DFT results

LiLuS2 (P-3m1)
functional: SevenNet-0 (machine-learned potential)
unit cell volume: 79.80 Å³
number of atoms in the cell: 4

Cu2HgSSe2SiTe (Cm, No. 8)
functional: PET-OMat-S (machine-learned potential)
unit cell volume: 376.2 Å³
number of formula units Z: 2